Simulation summary

Compound  Space group  Method  Result
ordered CaMg0.5Zn3.5  P-4m2  r²SCAN  second-order elastic constant C11 65.1 GPa; second-order elastic constant C12 46.8 GPa; second-order elastic constant C13 51.9 GPa; second-order elastic constant C33 77.7 GPa; second-order elastic constant C44 29.8 GPa; second-order elastic constant C66 31.4 GPa
Al2CoRu2  I4/mmm  PBEsol+SOC  D(E) averaged from about 0.2 eV below to about 0.2 eV above E_F 0.839 states/eV per atom; maximum local spin moment 1.891 Bohr magnetons; magnitude of the largest atomic orbital magnetic moment 0.100 Bohr magnetons